Simulation summary

Crystal; Symmetry; Functional; Theoretical smallest direct gap [eV]
LiCu2SbS4; I-4, tetragonal; MS2; 0.361